Computed values

- CoY (R-3m, rhombohedral): r²SCAN density 5.36 g/cm³, energy above competing phases -20 meV/atom, cohesive energy 4.54 eV/atom, states at Fermi level 0.58 per eV per atom